DFT results

Formula, Symmetry, Method, Principal EFG component V_zz at the La site [×10²¹ V/m²], La quadrupolar asymmetry parameter η_Q, Absolute value of the nuclear quadrupole coupling constant of lanthanum [MHz], Highest pure quadrupole resonance frequency of lanthanum [MHz], Principal EFG component V_zz at the B site [×10²¹ V/m²], B quadrupolar asymmetry parameter η_Q
La2Rh4IrB4, Fmmm, r2SCAN, 20.1, 0.99, 100, 19.2, 0.65, 0.92